Simulation summary

ordered NbAs0.5P0.5 in P-6m2, No. 187 by PET-MAD-S 1.6 (machine-learned potential) -> unit cell volume 66.84 Å³, number of atoms in the cell 4
C32H20Cl4Cu2N2O8 in C2/m, No. 12 by r2SCAN+rVV10 -> cell volume V (Z = 2) 1599 Å³, volume per atom 11.76 Å³
YLi3N2 in P-3m1, No. 164 by r2SCAN -> volume of the unit cell (6 atoms) 59.10 Å³
Pt in Fm-3m by r2SCAN -> unit cell volume 61.32 Å³, number of atoms in the cell 4
Y2ScO4HSe in R-3m, No. 166 by r2SCAN+rVV10 -> unit-cell volume (hexagonal axes) 744.7 Å³, number of formula units Z 6
SnCdBr4 in C2/m, No. 12 by LDA -> unit cell volume 353.4 Å³, number of formula units Z 2, volume per atom 29.45 Å³
half-Heusler NiMgSb by HSE06 -> volume of the conventional unit cell (Z = 4) 218.4 Å³, volume per atom 18.20 Å³
SnGeSi4 in P3m1, No. 156 by LDA -> volume of the unit cell (Z = 2) 265.7 Å³, volume per atom 22.14 Å³
zirconium(IV) silicate in F-43m, No. 216 by r2SCAN -> volume of the conventional unit cell (Z = 4) 559.8 Å³
LaSc in P-3m1, No. 164 by PBEsol -> volume of the unit cell (Z = 2) 114.8 Å³, volume per atom 28.69 Å³
FeRuBa2O6 in I4/mmm, No. 139 by PBEsol (remark: doubtful) -> volume of the unit cell (Z = 2) 251.0 Å³, volume per atom 12.55 Å³
AgZn2Lu3Li3 in P-62m, No. 189 by r2SCAN+SOC -> cell volume (9 atoms) 181.9 Å³